r²SCAN gives the (011) surface of BaCaGdNbO6 in P222 a surface energy of 1.03 J m⁻².
HSE06 predicts that Na2MgI4 in I4/mmm has a computed minimum direct energy gap of 3.430 eV.
r²SCAN predicts that the (110) facet of CsTh2(PO4)3 in C2/c (top layer O (out of PO), then 2 O, Cs, P (out of PO) and O, from the bulk band edges) has a surface ionisation energy of 7.63 eV.
r²SCAN shifted to the HSE06 gap with spin–orbit coupling predicts that BaPbGeO4 in P2_12_12_1 has a refractive index extrapolated to infinite wavelength of 1.96, a high-frequency dielectric constant ε∞ of 3.85, a real part of the complex refractive index at 589 nm of 2.02, a long-wavelength Δn of 0.015, a 589 nm birefringence of 0.019 and an Abbe number of 24.
HSE06 predicts that H on O's site in amorphous Zr2Al2O7 (mean over sites) (remark: this method failed its lab check; a learned potential made the glass; only 2 of 6 sites gave a value) has a U_eff (q = 0) of 0.22 eV.
r²SCAN+rVV10 gives CsCaVS4 in P2_1/m a computed E_gap of 1.63 eV.
HSE06 with spin–orbit coupling predicts that SrCuNb2O6F in I-4m2 has an intrinsic Seebeck coefficient along the a axis at 900 K of -720 μV/K.
Measurements on CdMoTeO6 (P-421m) find a band gap of 3.59 eV (tetragonal). CAM-B3LYP predicts that CdMoTeO6 in P-42_1m (lattice parameters and atomic positions from r2SCAN+rVV10) has a computed minimum direct band gap of 7.41 eV.
r²SCAN predicts that Hf3MnPt12 in P4/mmm has a plasma frequency of 3.17 eV, a square root of the mean-square Fermi velocity of 3.84 ×10⁵ m/s, a ρλ of 22.1 ×10⁻¹⁶ Ω m², a ħω_p,min of 2.44 eV, an ωp,max of 3.48 eV and a ρ × λ (best axis) of 18.4 ×10⁻¹⁶ Ω m².
r²SCAN with HSE06 band edges gives Ca on the Ge site (CaGe) in CaGe4O9 in C2 (4c position, (x, y, z) = (0.22, 0.29, 0.32), growth chemical potentials minimizing the defect's E_form) (remark: further charges may be stable) an E_f(q = +2, EF = E_VBM) of 2.79 eV, an E_f(q = +1, EF = E_VBM) of 3.92 eV, an E_f(q = 0, EF = E_VBM) of 5.75 eV, an E_f(q = -1, EF = E_VBM) of 7.40 eV and an E_f(q = -2, EF = E_VBM) of 9.48 eV.
r²SCAN predicts that NaBaMgGeN3 in C2/m has a shear modulus of 58 GPa and a Young's modulus (Y) of 144 GPa.
r²SCAN+rVV10 predicts that Ti5P2Te4 in R-3m has a number of electrons in occupied 3d states per Ti atom of 3.0, an occupied Ti 3d band centre relative to EF of -2.32 eV, a number of electrons in occupied 3p states per P atom of 3.9, an occupied P 3p band centre relative to EF of -4.11 eV, a number of electrons in occupied 5s states per Te atom of 1.8 and an occupied Te 5s band centre relative to EF of -11.78 eV.
HSE06 gives the (10-10) facet of Sc4Pd2AgIn in R-3m (5.5 Å slab) an electron work function of 3.45 eV.
HSE06 with r²SCAN's spin-orbit shift gives HfSeS on HfSSe a computed bandgap of HfSSe of 1.411 eV and a computed bandgap of HfSeS of 1.411 eV.
PBEsol predicts that diamond (C) (+1.2% axial strain in the [111] direction) has an E(ε) − E(0) of 2.866 meV per atom and a uniaxial stress (tension positive) of 13.99 GPa.
HSEsol gives SnGeO4 in P21/c a computed E_gap of 2.87 eV.
PBE0 predicts that a La-on-Al substitution complexed with the H interstitial (La_Al–H_i) in corundum (Al2O3) has an Eb (energy released on pairing) for La_Al^+ + H_i^+ ⇌ (La_Al-H_i)^2+ of 0.11 eV, an Eb (energy released on pairing) for La_Al^0 + H_i^+ ⇌ (La_Al-H_i)^+ of 0.46 eV and an Eb (energy released on pairing) for La_Al^0 + H_i^- ⇌ (La_Al-H_i)^- of 0.15 eV.
r²SCAN predicts that Pd7SnSe2 in I4/mmm has a Pd–Se nearest-neighbor distance of 2.57 angstrom, a closest Pd–Pd contact distance of 2.81 angstrom and a Pd–Sn nearest-neighbor distance of 2.81 angstrom.
r²SCAN predicts that VMnFe2 in P4/mmm has a computed E_gap of 0.00 eV.
r²SCAN shifted to the HSE06 gap gives Na5AgS3 in C2/c a computed offset of the absorption onset above the band gap of 0.04 eV, a threshold energy for direct absorption of 10 per micrometer of 3.41 eV, a direct contribution to the absorption coefficient at 589 nm of 0.00 per μm and an ideal PCE at 0.5 μm absorber thickness (direct transitions only) of 10.5 %.
r²SCAN predicts that KGaTe2 in I4/mcm has a lowest zone-centre optic mode frequency (negative when imaginary) of 60.70 1/cm.
r²SCAN gives NaCuHfS3 in Cmcm a volume per atom of 19.3 Å³ per atom.
r²SCAN+rVV10 gives Ba2SrIn2Bi4 in C2/m a spectral reflectance R(λ) at 450 nm of 49 %, a spectral reflectance R(λ) at 550 nm of 42 %, a spectral reflectance R(λ) at 633 nm of 41 % and a spectral reflectance R(λ) at 650 nm of 41 %.
HSE06 predicts that the (103) facet of InSbSe3 in Pnma (top layer half a layer of Se, then Se, In, Sb, Se, Sb, InSe, half a layer of Se and Se, from the bulk band edges) has a surface ionisation energy of 6.14 eV.
PET-OMAD-S (machine-learned potential) gives HfTa3P4 in Pm-3m a longitudinal acoustic velocity (polycrystalline average) of 4.978 km s⁻¹, an aggregate shear-wave velocity VS of 2.407 km s⁻¹ and a Debye characteristic temperature from elastic data of 318.8 K.
r²SCAN+rVV10 with HSE06 band edges predicts that F-43m InP(111)B on F-43m AlAs(111)A, fit 3 (remark: not checked against measurements) has a band offset VBM(InP) − VBM(AlAs) of 0.13 eV and a band offset CBM(InP) − CBM(AlAs) of -0.47 eV.
r²SCAN predicts that Ca4IrGa3 in Pmm2 has an optical absorption per unit volume of a small spherical particle in water between 400 and 700 nm of 25 μm²/μm³ and an optical absorption per unit volume of a small spherical particle in water between 700 and 1350 nm of 7.5 μm²/μm³.
r²SCAN predicts that YRhAs in Pnma has an electronic density of states at the Fermi level N(EF) of 0.67 per eV per atom.
r²SCAN gives the (0001) surface of Pd2SnSe3 in P-3m1 (15.0 Å film) a density of electronic states g(E) within roughly 0.2 eV on either side of the Fermi level of 0.531 states/eV per atom.
r²SCAN gives the Ni 2p core level of Pa2Ni3ZnGe4 in P-4m2 (reference: NiAl, in space group 221) a core-level binding energy referenced to the Fermi level of 852.96 eV, a XPS chemical shift of 0.16 eV, a core-level shift in the initial-state approximation of 0.27 eV and a screening contribution to the core-level shift of -0.11 eV.
optB86b-vdW gives Cu3RuS8 in R-3 a magnetic moment of 0.00 Bohr magnetons per atom.
r²SCAN predicts that NaP4N7 in C2/c (at 600 K) has a wavenumber below which modes carry 50% of the heat in a polycrystal with 100 nm grains of 134 1/cm and a wavenumber below which modes carry 90% of the heat in a polycrystal with 100 nm grains of 507 1/cm.